crystal & space group & case & method & remark & result \\
\hline
Sc$_3$SiSe$_2$ & C2/c, No. 15 & - & GGA-PBEsol & - & density of states within about 0.4 eV of the Fermi energy 0.335 states/eV per atom \\
alpha-FeC$_2$O$_4$·2H$_2$O & - & - & r²SCAN & the magnetic order is undecided & maximum atomic magnetic moment μ$_{max}$ 3.45 μB; volume magnetization μ$_{0M}$ 0.37 T \\
TiCo2Al & - & (100) film, about 9 Å thick (on the ordered crystal's own axes), with Mg for the outermost Al & vdW-DF-C09 & doubtful: the cells may be in different spin or electronic states, so their differences needn't come from the stated change & density of states within about 0.2 eV of the Fermi energy 0.891 states/eV per atom \\
NpCa$_2$S$_4$ & Pbam, No. 55 & - & r²SCAN & - & volume magnetization μ$_{0M}$ 0.20 T \\
orthorhombic SrDy$_2$CuO$_5$ & No. 62 & - & r2SCAN+U & - & magnetic ordering temperature in the mean-field approximation with 4f moments omitted 28 K; paramagnetic Curie temperature θ$_p$ with 4f moments omitted -30 K; spin-wave bandwidth 15 meV \\
Mg$_4$Sb$_2$O$_9$ & P-3c1, No. 165 & Sb interstitial & DD-RSH-CAM & - & trap level E$_t$ − E$_v$ (3+/5+) 3.27 eV; trap depth E$_c$ − E$_t$ (3+/5+) 3.39 eV \\
NiYF$_5$ & C2/c, No. 15 & - & r2SCAN+U & - & Bader volume averaged over Y sites 12.2 Å3; Bader volume averaged over Ni sites 8.9 Å3; Bader volume averaged over F sites 15.6 Å3 \\
Ta$_2$Bi$_2$MnO$_9$ & Cmc2$_1$, No. 36 & - & PBE+U & - & net spin moment 0.00 μB/atom \\
Sc$_2$Sr$_3$TeO$_9$ & P-3m1, No. 164 & holes in the valence band & HSE06 with spin–orbit coupling & - & Seebeck coefficient at 600 K and a carrier concentration of 1e+18 cm⁻³ 733 μV K⁻¹; Seebeck coefficient at 600 K and a carrier concentration of 1e+19 cm⁻³ 536 μV K⁻¹; Seebeck coefficient at 600 K and a carrier concentration of 1e+20 cm⁻³ 343 μV K⁻¹; Seebeck coefficient at 600 K and a carrier concentration of 1e+21 cm⁻³ 176 μV K⁻¹ \\
ScGd$_3$O(110) & Pm-3m, No. 221 & terminated by 2 Gd over GdScO & r²SCAN & - & electron work function 2.87 eV \\
Ir$_7$Mg$_4$Sb$_6$ & Im-3m, No. 229 & - & r²SCAN & - & bulk modulus B 153 GPa \\
Zn$_2$MgCa$_4$ & R-3m, No. 166 & - & r²SCAN & - & EFG V$_{zz}$ (Mg) -0.02 ×10²¹ V/m²; EFG V$_{zz}$ (Zn) 1.07 ×10²¹ V/m²; Zn-site field-gradient asymmetry parameter 0.00; magnitude of e²qQ/h at the Zn site 3.17 MHz; frequency of the uppermost Zn NQR line 0.950 MHz \\
Gd$_4$Na$_5$Si$_4$O$_{16}$F & I-4, No. 82 & - & HSE & - & calculated electronic band gap 6.51 eV \\
CaSr$_4$Te$_5$ & I4/mmm, No. 139 & - & r2SCAN shifted to the HSE06 gap with spin–orbit coupling & - & calculated excess of the optical onset over the energy gap 0.81 eV; direct optical absorption onset E$_{onset}$ at 10 μm⁻¹ 3.29 eV; α at 589 nm (direct transitions only) 0.00 per μm; ideal PCE at 0.5 μm absorber thickness (direct transitions only) 4.1 % \\
Mo$_2$EuLiO$_8$ & P2/c, No. 13 & - & r²SCAN & - & magnitude of e²qQ/h at the Mo site 7.41 MHz; frequency of the uppermost Mo NQR line 1.99 MHz \\
CaLa4Si3O13 & P63 & - & r²SCAN & - & stiffness coefficient c$_{11}$ 192 GPa; stiffness coefficient c$_{12}$ 79.6 GPa; stiffness coefficient c$_{13}$ 81.4 GPa; stiffness coefficient c$_{33}$ 232 GPa; stiffness coefficient c$_{44}$ 47.2 GPa \\
Ta4Nb3Au2 & C2/m & - & r²SCAN & - & reflectivity (450 nm) 55 %; reflectivity (550 nm) 59 %; reflectivity (633 nm) 62 %; reflectivity (650 nm) 62 % \\
ULi$_2$NaSe$_4$ & I4/mmm, No. 139 & - & r²SCAN & - & m$_n$* parallel to the (001) plane 2.7 m_0; conduction-band effective mass along c 30 m_0 \\
In$_4$SeS$_5$ & Pmmn, No. 59 & - & r2SCAN+rVV10 & - & centre of gravity of the occupied S 3p states with respect to the top of the valence band -2.40 eV \\
Gd$_2$SiBr$_2$ & P-3m1, No. 164 & - & r2SCAN+rVV10 & - & EFG V$_{zz}$ (Br) -1.80 ×10²¹ V/m²; Br-site field-gradient asymmetry parameter 0.05; magnitude of e²qQ/h at the Br site 13.4 MHz; frequency of the uppermost Br NQR line 6.71 MHz \\
CuRhMg$_3$ & Cmcm, No. 63 & - & r²SCAN & - & abs. cross section per particle volume (small sphere in water, 400–700 nm) 22 μm²/μm³; abs. cross section per particle volume (small sphere in water, 700–1350 nm) 4.6 μm²/μm³ \\
TiLiCsF$_6$ & Pbcn, No. 60 & - & r²SCAN & - & ⟨q$_{Bader}$⟩(Cs) 0.95 e; ⟨q$_{Bader}$⟩(Li) 0.92 e; ⟨q$_{Bader}$⟩(Ti) 2.54 e; ⟨q$_{Bader}$⟩(F) -0.74 e \\
PuPa$_2$SrO$_8$ & I-4m2, No. 119 & - & r²SCAN & - & ΔE$_f$ -3.76 eV/atom \\
AuAsS$_4$ & P-1, No. 2 & - & r2SCAN+rVV10 & - & E$_{hull}$ 110 meV atom⁻¹; cohesive energy (E$_{coh}$) 3.19 eV/atom; D$_{calc}$ 4.20 g/cm3; DFT+SOC formation energy 0.001 eV/atom \\
PdAgAu4 & C2/m & - & r²SCAN & - & ⟨q$_{Bader}$⟩(Pd) 0.04 e; ⟨q$_{Bader}$⟩(Ag) 0.27 e; ⟨q$_{Bader}$⟩(Au) -0.08 e \\
TiZn2Ga & P4/mmm & - & r²SCAN & - & product of resistivity and electron mean free path along the least favourable axis 17.2 ×10⁻¹⁶ Ω m² \\
Zr$_2$Hf$_3$P$_2$ & C2/m, No. 12 & - & r²SCAN & - & stiffness coefficient c$_{11}$ 123 GPa; stiffness coefficient c$_{12}$ 135 GPa; stiffness coefficient c$_{13}$ 95.6 GPa; stiffness coefficient c$_{22}$ 204 GPa; stiffness coefficient c$_{23}$ 114 GPa; stiffness coefficient c$_{33}$ 212 GPa \\
HfAl$_{10}$Tl$_8$Cs$_2$Ge$_9$O$_{40}$ & P1, No. 1 & - & HSE06, of the electrons alone, at long wavelengths & - & linear birefringence 0.034; refractive index n 1.632 \\
Mo$_3$KSe$_3$ & P6$_3$/m, No. 176 & - & r²SCAN & - & EFG V$_{zz}$ (K) 0.63 ×10²¹ V/m²; K-site field-gradient asymmetry parameter 0.00; magnitude of e²qQ/h at the K site 0.919 MHz; frequency of the uppermost K NQR line 0.460 MHz; EFG V$_{zz}$ (Mo) -6.53 ×10²¹ V/m²; Mo-site field-gradient asymmetry parameter 0.72 \\
SnSbTe4 & C2/m & - & r2SCAN+rVV10 & - & Sn 5s orbital occupancy per atom 1.6; occupied Sn 5s band centre relative to E$_F$ -7.13 eV; Sn 5p orbital occupancy per atom 2.3; Sb 5s orbital occupancy per atom 1.8; occupied Sb 5s band centre relative to E$_F$ -9.13 eV; Sb 5p orbital occupancy per atom 2.9 \\
Pt$_2$MoW & I4/mmm, No. 139 & - & PET-OMAD-S (machine-learned potential) & - & lowest zone-center optical phonon frequency (negative if imaginary) 106.1 1/cm \\
PdGeO$_4$ & C2/m, No. 12 & Cr at the Pd position & r2SCAN+rVV10 with HSE06 band edges & - & 0–0 transition energy for hole capture starting from charge state -1 2.08 eV; Franck–Condon relaxation energy on hole trapping by the -1 charge state 0.36 eV; average phonon energy for hole capture in charge state -1 71 meV; lower limit on the Huang–Rhys factor for hole capture by a center of charge -1 5.1; ΔE$_b$ (classical, nonradiative hole capture, q = -1) 2.04 eV; luminescence peak if a centre of charge -1 captures a hole radiatively 1.72 eV \\